Formula	Symmetry	System	Method	VBM-referenced binding energy (BE) [eV]
WMoS4	Amm2, No. 38	XPS W 4f7/2 signal	HSE06 hybrid DFT	32.02